Simulation summary

Fe$_{3}$CoGa (space group Cm); DFT (r2SCAN); resistivity–mean free path product along the worst axis 13.8 ×10⁻¹⁶ Ω m²; current spin polarisation P 86 %
WPd$_{2}$Cu (space group R3m); DFT (r2SCAN); resistivity–mean free path product along the worst axis 14.8 ×10⁻¹⁶ Ω m²
Sc$_{6}$NiIr$_{5}$ (space group Cmmm); DFT (r2SCAN); resistivity–mean free path product along the worst axis 27.6 ×10⁻¹⁶ Ω m²
GaCr$_{3}$VSe$_{8}$ (space group R3m); DFT (r2SCAN); resistivity–mean free path product along the worst axis 198 ×10⁻¹⁶ Ω m²; current spin polarisation P 67 %
Sr$_{2}$PdRhN$_{2}$ (space group Pmmm); DFT (r2SCAN); resistivity–mean free path product along the worst axis 186 ×10⁻¹⁶ Ω m²
Ti4MoFe3 (space group P4/mmm); DFT (r2SCAN); resistivity–mean free path product along the worst axis 31.3 ×10⁻¹⁶ Ω m²
Cu$_{3}$Al (space group Pmmm); DFT (r2SCAN); resistivity–mean free path product along the worst axis 7.99 ×10⁻¹⁶ Ω m²
Ba$_{2}$In$_{2}$Ge (space group C2/m); DFT (r2SCAN); resistivity–mean free path product along the worst axis 95.4 ×10⁻¹⁶ Ω m²
HfRhPd$_{2}$ (space group P4/mmm); DFT (r2SCAN); resistivity–mean free path product along the worst axis 14.1 ×10⁻¹⁶ Ω m²
ZrV$_{2}$P (space group Cmcm); DFT (r2SCAN); resistivity–mean free path product along the worst axis 22.7 ×10⁻¹⁶ Ω m²
Pd$_{3}$Sn (space group Pmmn); DFT (r2SCAN); resistivity–mean free path product along the worst axis 15.1 ×10⁻¹⁶ Ω m²
Ba3AgAs4 (space group Immm); r2SCAN+rVV10; resistivity–mean free path product along the worst axis 701 ×10⁻¹⁶ Ω m²
CeAl$_{4}$ (space group I4/mmm); DFT (r2SCAN); resistivity–mean free path product along the worst axis 13.8 ×10⁻¹⁶ Ω m²; current spin polarisation P -23 %
CoIr$_{2}$ (space group P-3m1); DFT (r2SCAN); resistivity–mean free path product along the worst axis 11.1 ×10⁻¹⁶ Ω m²
Y2CoNi (space group Amm2); DFT (r2SCAN); resistivity–mean free path product along the worst axis 184 ×10⁻¹⁶ Ω m²
Y$_{2}$InGa (space group P4/mmm); DFT (r2SCAN); resistivity–mean free path product along the worst axis 31.3 ×10⁻¹⁶ Ω m²
SrRuIrAs$_{2}$ (space group I-4m2); DFT (r2SCAN); resistivity–mean free path product along the worst axis 32.5 ×10⁻¹⁶ Ω m²
MgMn$_{6}$GaGe$_{5}$ (space group Cm); DFT (r2SCAN); resistivity–mean free path product along the worst axis 50.2 ×10⁻¹⁶ Ω m²
PuOsB$_{4}$ (space group Cmmm); DFT (r2SCAN); resistivity–mean free path product along the worst axis 96.4 ×10⁻¹⁶ Ω m²
LiYb$_{3}$Cd$_{2}$ (space group P-3m1); DFT (r2SCAN); resistivity–mean free path product along the worst axis 16.2 ×10⁻¹⁶ Ω m²
La2Ni3Si2 (space group C2/m); DFT (r2SCAN); resistivity–mean free path product along the worst axis 25.0 ×10⁻¹⁶ Ω m²
Hf$_{2}$NiPdCu$_{2}$In$_{2}$ (space group P-4m2); DFT (r2SCAN); resistivity–mean free path product along the worst axis 18.2 ×10⁻¹⁶ Ω m²
Ni$_{2}$Pd$_{6}$Cu$_{3}$ (space group P-1); DFT (r2SCAN); resistivity–mean free path product along the worst axis 16.2 ×10⁻¹⁶ Ω m²; current spin polarisation P 49 %
BaMg$_{2}$Au (space group Cmcm); DFT (r2SCAN); resistivity–mean free path product along the worst axis 34.9 ×10⁻¹⁶ Ω m²
Ti$_{2}$VRu$_{3}$ (space group P4/mmm); DFT (r2SCAN); resistivity–mean free path product along the worst axis 34.2 ×10⁻¹⁶ Ω m²
hcp Co; DFT (r2SCAN); resistivity–mean free path product along the worst axis 7.47 ×10⁻¹⁶ Ω m²; current spin polarisation P 50 %
Mg2Ga (space group Cmcm); DFT (r2SCAN); resistivity–mean free path product along the worst axis 17.1 ×10⁻¹⁶ Ω m²
Na$_{3}$PdBr$_{6}$ (space group R-3); r2SCAN+rVV10; resistivity–mean free path product along the worst axis 134 ×10⁻¹⁶ Ω m²; current spin polarisation P 99 %
CuAgZn$_{2}$ (space group P4/mmm); DFT (r2SCAN); resistivity–mean free path product along the worst axis 10.0 ×10⁻¹⁶ Ω m²
Y5Ni2 (space group C2/c); DFT (r2SCAN); resistivity–mean free path product along the worst axis 29.6 ×10⁻¹⁶ Ω m²
ScNiAl3 (space group P21/m); DFT (r2SCAN); resistivity–mean free path product along the worst axis 28.1 ×10⁻¹⁶ Ω m²
BaPt$_{2}$Ga$_{4}$ (space group Immm); DFT (r2SCAN); resistivity–mean free path product along the worst axis 23.7 ×10⁻¹⁶ Ω m²